{"formula": "C10H8Br2HgN2S2", "sg": "No. 15", "xc": "r2SCAN+rVV10", "effective hole mass mh along the reciprocal axis a* [m0]": 3.4, "b-axis hole effective mass [m0]": 9.7, "hole mass parallel to the c-axis [m0]": 20}
{"formula": "magnesium titanium oxide (MgTi2O5)", "sg": "No. 15", "xc": "r2SCAN", "hole effective mass at 6° from the normal to the ab plane [m0]": 1.4, "hole effective mass mh* at 6° from [100] [m0]": 4.4, "b-axis hole effective mass [m0]": 5.7}
{"formula": "barium strontium titanium sulfide (BaSrTiS4)", "sg": "No. 11", "xc": "r2SCAN+rVV10", "b-axis hole effective mass [m0]": 0.54, "hole effective mass mh* at 18° from [001] [m0]": 4.9, "hole effective mass at 18° from the normal to the bc plane [m0]": 10}
{"formula": "PbBrCl", "sg": "Pnma", "xc": "r2SCAN+rVV10", "hole mass along the a-axis [m0]": 1.2, "b-axis hole effective mass [m0]": 1.5, "hole mass parallel to the c-axis [m0]": 3.6}
{"formula": "Ba2NF", "sg": "R3m", "xc": "r2SCAN", "valence-band hole effective mass within the ab plane [m0]": 6.0}
{"formula": "thallium lanthanum neodymium telluride (Tl3LaNd2Te6)", "sg": "No. 12", "xc": "r2SCAN+rVV10", "out-of-plane hole effective mass (⊥ ab) [m0]": 0.21, "hole mass along the a-axis [m0]": 0.27, "b-axis hole effective mass [m0]": 0.27}
{"formula": "cesium potassium mercury fluoride (CsK2HgF6)", "sg": "No. 14", "xc": "r2SCAN", "b-axis hole effective mass [m0]": 26}
{"formula": "CaB2O4", "sg": "No. 9", "xc": "r2SCAN", "hole effective mass at 17° from the normal to the ab plane [m0]": 2.7, "hole effective mass mh* at 17° from [100] [m0]": 7.7, "b-axis hole effective mass [m0]": 7.9}
{"formula": "cesium potassium magnesium fluoride (Cs2KMg2F7)", "sg": "No. 139", "xc": "r2SCAN", "valence-band hole effective mass within the ab plane [m0]": 2.6, "hole mass parallel to the c-axis [m0]": 15}
{"formula": "FrAlP2S7", "sg": "No. 5", "xc": "r2SCAN+rVV10", "b-axis hole effective mass [m0]": 2.8, "hole effective mass mh* at 19° from [100] [m0]": 2.9, "hole effective mass at 19° from the normal to the ab plane [m0]": 3.6}
{"formula": "CaBr2·6H2O", "sg": "P321", "xc": "r2SCAN+rVV10", "hole mass parallel to the c-axis [m0]": 0.54}
{"formula": "Sr3In2As4", "sg": "C2/m", "xc": "r2SCAN+rVV10", "b-axis hole effective mass [m0]": 0.19, "hole effective mass mh* at 6° from [100] [m0]": 0.67, "hole effective mass at 6° from the normal to the ab plane [m0]": 7.6}
{"formula": "LiFeP2O7", "sg": "No. 4", "xc": "r2SCAN+U", "hole effective mass mh* at 4° from [100] [m0]": 8.9, "hole effective mass at 4° from the normal to the ab plane [m0]": 18, "b-axis hole effective mass [m0]": 22}
{"formula": "LiNiPt2O6", "sg": "C2/m", "xc": "r2SCAN+U", "hole effective mass mh* at 4° from [100] [m0]": 2.0, "b-axis hole effective mass [m0]": 4.8, "hole effective mass at 4° from the normal to the ab plane [m0]": 8.2}
{"formula": "Cs2Cu(SeO3)2", "sg": "No. 12", "xc": "r2SCAN", "b-axis hole effective mass [m0]": 1.3, "hole mass parallel to the c-axis [m0]": 11}
{"formula": "thallium plutonium titanium sulfide (Tl4Pu3TiS8)", "sg": "No. 166", "xc": "r2SCAN+rVV10", "valence-band hole effective mass within the ab plane [m0]": 7.3, "hole mass parallel to the c-axis [m0]": 16}
{"formula": "thallium uranium neptunium selenide (Tl3U2NpSe6)", "sg": "No. 12", "xc": "r2SCAN+rVV10", "hole effective mass mh* at 2° from [100] [m0]": 0.60, "b-axis hole effective mass [m0]": 1.2, "hole effective mass at 2° from the normal to the ab plane [m0]": 11}
{"formula": "promethium terbium nitride (PmTb3N4)", "sg": "No. 13", "xc": "r2SCAN", "b-axis hole effective mass [m0]": 0.47, "hole effective mass mh* at 11° to the [10−1] axis [m0]": 0.48, "hole effective mass mh* at 11° to the [101] axis [m0]": 0.49}
{"formula": "Ba2ScInS5", "sg": "Cmc21", "xc": "r2SCAN+rVV10", "b-axis hole effective mass [m0]": 1.1, "hole mass parallel to the c-axis [m0]": 2.5, "hole mass along the a-axis [m0]": 3.7}
{"formula": "LiWSbO6", "sg": "Pbcn", "xc": "r2SCAN", "hole mass along the a-axis [m0]": 3.5, "hole mass parallel to the c-axis [m0]": 8.1, "b-axis hole effective mass [m0]": 17}
{"formula": "C14H13BrN2O2S", "sg": "No. 2", "xc": "r2SCAN+rVV10", "hole effective mass mh* at 20° to the [1−10] axis [m0]": 5.6, "hole effective mass mh* at 10° to the [01−1] axis [m0]": 9.5}
{"formula": "lithium thallium platinum oxide (LiTlPtO4)", "sg": "No. 74", "xc": "r2SCAN", "b-axis hole effective mass [m0]": 1.0, "hole mass parallel to the c-axis [m0]": 1.5, "hole mass along the a-axis [m0]": 4.4}
{"formula": "Rb2NiBr2Cl2", "sg": "Cmmm", "xc": "r2SCAN+U+rVV10", "hole mass along the a-axis [m0]": 1.7, "b-axis hole effective mass [m0]": 3.4}
{"formula": "zinc iron chromium oxide (Zn2FeCr3O8)", "sg": "No. 166", "xc": "r2SCAN+U", "valence-band hole effective mass within the ab plane [m0]": 4.4, "hole mass parallel to the c-axis [m0]": 3.6}
{"formula": "barium iron oxide (Ba3Fe2O8)", "sg": "No. 12", "xc": "r2SCAN+U", "hole effective mass along [101] [m0]": 1.3, "hole effective mass mh* at 14° to the [10−1] axis [m0]": 2.5, "b-axis hole effective mass [m0]": 4.8}
{"formula": "barium strontium fluoride (Ba4SrF10)", "sg": "No. 87", "xc": "r2SCAN", "valence-band hole effective mass within the ab plane [m0]": 15, "hole mass parallel to the c-axis [m0]": 6.0}
{"formula": "beta-Bi5O7I", "xc": "r2SCAN+rVV10", "b-axis hole effective mass [m0]": 0.62, "hole effective mass mh* at 3° from [001] [m0]": 10, "hole effective mass at 3° from the normal to the bc plane [m0]": 33}
{"formula": "lithium silver chloride (LiAgCl2)", "sg": "No. 115", "xc": "r2SCAN", "valence-band hole effective mass within the ab plane [m0]": 3.2, "hole mass parallel to the c-axis [m0]": 4.2}
{"formula": "C8H7EuO9S", "sg": "P-1", "xc": "r2SCAN+rVV10", "hole effective mass mh* at 6° from [001] [m0]": 10, "hole effective mass mh* at 26° to the [110] axis [m0]": 38}
{"formula": "Cs3Na(CO3)2", "sg": "No. 164", "xc": "r2SCAN", "valence-band hole effective mass within the ab plane [m0]": 6.9}
{"formula": "silver lead uranium sulfide (AgPbUS4)", "sg": "No. 74", "xc": "r2SCAN+rVV10", "hole mass along the a-axis [m0]": 0.81, "b-axis hole effective mass [m0]": 0.92, "hole mass parallel to the c-axis [m0]": 1.3}
{"formula": "IrTe6Cl3", "sg": "No. 167", "xc": "r2SCAN+rVV10", "valence-band hole effective mass within the ab plane [m0]": 0.63, "hole mass parallel to the c-axis [m0]": 0.93}